DFT results

PtAt2Br2 (space group Cmmm)
functional: r²SCAN+rVV10
energy spacing of the two uppermost valence bands: 0.01 eV

RbY2InS4 (space group P-6m2)
functional: r²SCAN+rVV10
energy spacing of the two uppermost valence bands: 0.87 eV

K₂HfBr₆ (space group Fm3̄m)
functional: r²SCAN+rVV10
energy spacing of the two uppermost valence bands: 0.00 eV

Tl₄Dy₃ScS₈ (space group R3̄m)
functional: r²SCAN+rVV10
energy spacing of the two uppermost valence bands: 0.80 eV

C₂₀H₁₇NO₂ (space group P1)
functional: r²SCAN+rVV10
energy spacing of the two uppermost valence bands: 0.13 eV

C₆H₅BrN₂O₂ (space group Pna2₁)
functional: r²SCAN+rVV10
energy spacing of the two uppermost valence bands: 0.00 eV

Nb₄Co₅Bi₅ (space group I4̄)
functional: r²SCAN
energy spacing of the two uppermost valence bands: 0.01 eV

CH₆N₆O (space group P2₁/c)
functional: r²SCAN+rVV10
energy spacing of the two uppermost valence bands: 0.02 eV

Sb₂Se₂S (space group R3̄m)
functional: r²SCAN+rVV10
energy spacing of the two uppermost valence bands: 1.72 eV

Cs₄AuH₃ (space group Pmmm)
functional: r²SCAN+rVV10
energy spacing of the two uppermost valence bands: 0.26 eV

NaMgAuTe2 (space group P2/c)
functional: r²SCAN+rVV10
energy spacing of the two uppermost valence bands: 0.69 eV

FrLiS (space group P4/nmm)
functional: r²SCAN+rVV10
energy spacing of the two uppermost valence bands: 0.00 eV

cubic ZnIn₂S₄
functional: r²SCAN
energy spacing of the two uppermost valence bands: 0.00 eV

Ba₂Sr₄N₃I₃ (space group P3̄m1)
functional: r²SCAN+rVV10
energy spacing of the two uppermost valence bands: 0.00 eV

Ag₂BeSiO₄ (space group Pca2₁)
functional: r²SCAN
energy spacing of the two uppermost valence bands: 0.00 eV

Rb4RhSbCl12 (space group P4/mmm)
functional: r²SCAN+rVV10
energy spacing of the two uppermost valence bands: 0.11 eV

RbKGeI4 (space group I4mm)
functional: r²SCAN+rVV10
energy spacing of the two uppermost valence bands: 1.07 eV

SrGa₂S₄ (space group Cccm)
functional: r²SCAN
energy spacing of the two uppermost valence bands: 0.00 eV

BaIn(BO₃)F₂ (space group P6₃/m)
functional: r²SCAN
energy spacing of the two uppermost valence bands: 0.00 eV

Rb2KF3 (space group Immm)
functional: r²SCAN
energy spacing of the two uppermost valence bands: 0.00 eV

C₂H₆N₄NaO₄P (space group C2/c)
functional: r²SCAN+rVV10
energy spacing of the two uppermost valence bands: 0.11 eV

K₂Pd(CN)₄ (space group P2₁/c)
functional: r²SCAN
energy spacing of the two uppermost valence bands: 0.00 eV

Bi₂Mo₃O₁₂ (space group C2/c)
functional: r²SCAN
energy spacing of the two uppermost valence bands: 0.14 eV

CaAu₂F₈ (space group Pnnm)
functional: r²SCAN
energy spacing of the two uppermost valence bands: 0.00 eV

Ga₂Se₃ (space group I4₁md)
functional: r²SCAN+rVV10
energy spacing of the two uppermost valence bands: 0.00 eV

Tl₆IBr₅ (space group C2/m)
functional: r²SCAN+rVV10
energy spacing of the two uppermost valence bands: 0.41 eV

RbNaCeBr₆ (space group P3̄1c)
functional: r²SCAN+rVV10
energy spacing of the two uppermost valence bands: 0.00 eV

ordered Mg₀.₅Cd₀.₅Te (space group P3m1)
functional: r²SCAN+rVV10
energy spacing of the two uppermost valence bands: 0.00 eV

CsNa2BiCl6 (space group R3)
functional: r²SCAN+rVV10
energy spacing of the two uppermost valence bands: 0.39 eV

CsLa₃F₁₀ (space group Fm3̄m)
functional: r²SCAN
energy spacing of the two uppermost valence bands: 0.00 eV

HgBeSe2 (space group Pna21)
functional: r²SCAN
energy spacing of the two uppermost valence bands: 0.00 eV

C₂₄H₂₇NO₆ (space group P1)
functional: r²SCAN+rVV10
energy spacing of the two uppermost valence bands: 0.50 eV